{"compound": "Rb2PbI4", "space_group": "C2/m", "method": "PET-OMat-S (machine-learned potential)", "cell volume (Z = 2) [Å³]": 675.5}
{"compound": "In2AlN3", "space_group": "P3m1", "method": "r2SCAN", "cell volume (6 atoms) [Å³]": 83.02, "volume per atom [Å³]": 13.84}
{"compound": "Li2CoCrO4", "space_group": "R-3m, rhombohedral", "method": "r2SCAN+U", "cell volume (hexagonal axes, 24 atoms) [Å³]": 199.9, "volume per atom [Å³]": 8.330}
{"compound": "LiLa2NbO6", "space_group": "P2_1/c, monoclinic", "method": "HSE06", "cell volume (Z = 2) [Å³]": 257.8, "volume per atom [Å³]": 12.89}
{"compound": "LiBGeO4", "space_group": "I-4", "method": "MACE-MPA-0+D3(BJ) (machine-learned potential)", "cell volume (Z = 2) [Å³]": 142.1}
{"compound": "VMo2Mn6Si3", "space_group": "C2/m, monoclinic", "method": "PBEsol", "cell volume (24 atoms) [Å³]": 275.8}
{"compound": "SnGeN2", "space_group": "Ima2, orthorhombic", "method": "PBE", "cell volume (16 atoms) [Å³]": 229.8}
{"compound": "Y2Si2O7", "space_group": "C2/m", "method": "r2SCAN+rVV10", "cell volume [Å³]": 1127, "number of atoms in the cell": 88, "volume per atom [Å³]": 12.81}
{"compound": "RbMnSb", "space_group": "P4/nmm", "method": "LDA", "cell volume [Å³]": 165.6, "number of atoms in the cell": 6}
{"compound": "Tl3Mn2SnCl9", "space_group": "P-3m1, trigonal", "method": "r2SCAN+U+rVV10", "cell volume [Å³]": 412.8, "number of atoms in the cell": 15, "volume per atom [Å³]": 27.52}
{"compound": "NbRu2In", "space_group": "Fm-3m, cubic", "method": "TM", "cell volume (Z = 4) [Å³]": 253.5, "volume per atom [Å³]": 15.84}
{"compound": "Lu3C2", "space_group": "P-3m1, trigonal", "method": "r2SCAN+SOC", "cell volume (Z = 1) [Å³]": 94.38}
{"compound": "silver tetracyanoborate", "space_group": "P-43m, cubic", "method": "r2SCAN", "cell volume (Z = 1) [Å³]": 188.7}
{"compound": "K2AgFeCl6", "space_group": "P2_1/c, monoclinic", "method": "r2SCAN+U+rVV10", "cell volume [Å³]": 489.2, "number of atoms in the cell": 20}
{"compound": "CsKMnF2Cl4", "space_group": "I-4m2, tetragonal", "method": "r2SCAN", "cell volume [Å³]": 464.3, "number of formula units Z": 2, "volume per atom [Å³]": 25.80}
{"compound": "ScPt5Si", "space_group": "P4/mmm, tetragonal", "method": "r2SCAN", "cell volume [Å³]": 109.5, "number of formula units Z": 1, "volume per atom [Å³]": 15.65}
{"compound": "ScAgO3", "space_group": "P6_3cm, hexagonal", "method": "TPSS", "cell volume (Z = 6) [Å³]": 375.5}
{"compound": "cesium perchlorate", "space_group": "P-3m1, trigonal", "method": "r2SCAN", "cell volume (12 atoms) [Å³]": 236.6}
{"compound": "Sc4AgCu", "space_group": "P4/mmm, tetragonal", "method": "PBEsol", "cell volume (6 atoms) [Å³]": 120.4, "volume per atom [Å³]": 20.07}
{"compound": "Ca2TiPbO6", "space_group": "P4/mmm", "method": "MACE-MPA-0 (machine-learned potential)", "cell volume (Z = 1) [Å³]": 134.9, "volume per atom [Å³]": 13.49}
{"compound": "HfVW", "space_group": "P4/nmm, tetragonal", "method": "r2SCAN", "cell volume [Å³]": 101.7, "number of formula units Z": 2}
{"compound": "Mg3AsBi", "space_group": "Pmm2, orthorhombic", "method": "PBE", "cell volume [Å³]": 139.5, "number of atoms in the cell": 5}
{"compound": "K4HgGa12Sb4P6", "space_group": "I-43m, cubic", "method": "r2SCAN", "cell volume [Å³]": 1285, "number of atoms in the cell": 54}
{"compound": "LaGaBr", "space_group": "P-3m1, trigonal", "method": "r2SCAN+rVV10", "cell volume (6 atoms) [Å³]": 175.1}